We ran r²SCAN+rVV10 on GaHg2AgTe4 [I-42m, no. 121] and found that its cell volume V (16 atoms) is 518.1 Å³.
When ZrCaSe3 [C2/m, no. 12] is calculated with r2SCAN, the cell volume V is 2289 Å³, the number of formula units Z is 16 and the volume per atom is 28.61 Å³.